First-principles data

Crystal	Space group	Theory	Remark	Mixing energy relative to LaGaO3 and LuGaO3 in the R-3c structure [meV/atom]
rhombohedral LaLuGa2O6	#155	DFT-LDA	doubtful: it includes the strain energy of another functional's geometry	16.59